Calculations on CuZn5Zr (P4/mmm, No. 123) with r2SCAN meta-GGA yield a zz component of the Zr electric-field-gradient tensor in its principal axis system of -0.11 ×10²¹ V/m², a η of the EFG at Zr of 0.00, a magnitude of the Zr quadrupole coupling constant of 0.460 MHz, a highest Zr NQR frequency of 0.138 MHz, a zz component of the Cu electric-field-gradient tensor in its principal axis system of -2.08 ×10²¹ V/m² and a η of the EFG at Cu of 0.00.